Calculated properties

compound	symmetry	theory	remark	result
LaMnInSe3	P21/m	r2SCAN	-	average on-site plus induced spin moment μ_s per Mn 4.85 μB
Rb2NaCuCl6	Fm-3m	r²SCAN+rVV10	-	average on-site plus induced spin moment μ_s per Cu 2 μB
BaVF4	Cmcm	r²SCAN+U	-	average on-site plus induced spin moment μ_s per V 3 μB
Cr6GaSi	Pm-3	r2SCAN	With all its spins parallel, the crystal lies 53 meV per spin above this order in r2SCAN, which is far less than in the model. So its spins don't follow the model, and none of these values can be relied on	average on-site plus induced spin moment μ_s per Cr 1.91 μB
K3Na3VCl8	R-3m	r²SCAN+U+rVV10	-	average on-site plus induced spin moment μ_s per V 3 μB
CrRh2	P63/mmc	r2SCAN	-	average on-site plus induced spin moment μ_s per Cr 1.88 μB
RbMnSb	P4/nmm	r2SCAN	-	average on-site plus induced spin moment μ_s per Mn 4.73 μB
ZnSc2VO6	P1	r²SCAN+U	-	average on-site plus induced spin moment μ_s per V 1 μB
Co2CrO5	C2/c	r²SCAN+U	Some of its fitted couplings may be false, so none of these values can be relied on	average on-site plus induced spin moment μ_s per Cr 2 μB
Y2CuB4O10	P21/c	r²SCAN+U	-	average on-site plus induced spin moment μ_s per Cu 1 μB
Pd2Pt	P-3m1	r2SCAN	-	average on-site plus induced spin moment μ_s per Pd 0.37 μB; average on-site plus induced spin moment μ_s per Pt 0.30 μB
FeTa4S8	P63/mmc	r2SCAN	-	average on-site plus induced spin moment μ_s per Fe 3.31 μB
Ra2CaReO6	Fm-3m	r2SCAN	-	average on-site plus induced spin moment μ_s per Re 0.99 μB
PtRhO4	P2/m	r2SCAN	-	average on-site plus induced spin moment μ_s per Rh 0.99 μB
Cs2VCl4F2	C2/m	r²SCAN+U+rVV10	-	average on-site plus induced spin moment μ_s per V 1 μB
Sr3TiIrO7	I4mm	r2SCAN	-	average on-site plus induced spin moment μ_s per Ir 0.95 μB
CaZrFe4Si4	P4/mmm	r2SCAN	-	average on-site plus induced spin moment μ_s per Fe 2.45 μB
Ba3CoMn2O9	C2/m	r2SCAN	-	average on-site plus induced spin moment μ_s per Co 0.87 μB; average on-site plus induced spin moment μ_s per Mn 2.82 μB
PdVS2	R-3m	r2SCAN	The state that began with all its spins parallel has lost its moments, and lies 14 meV per spin above this order in r2SCAN, which is far less than parallel spins do in the model. So its spins don't follow the model, and none of these values can be relied on	average on-site plus induced spin moment μ_s per V 0.57 μB
AgMnF4	P21/c	r²SCAN+U	-	average on-site plus induced spin moment μ_s per Mn 4 μB
Ga-1212 (Sr2PrCu2GaO7)	-	r2SCAN	-	average on-site plus induced spin moment μ_s per Cu 0.64 μB
TiNi3Al2	P4/mmm	r2SCAN	-	average on-site plus induced spin moment μ_s per Ti 0.90 μB
Ag3PtCl2F6	C2/m	r2SCAN	-	average on-site plus induced spin moment μ_s per Cl 0.04 μB
SrRuTaO6	P312	r2SCAN	-	average on-site plus induced spin moment μ_s per Ru 3 μB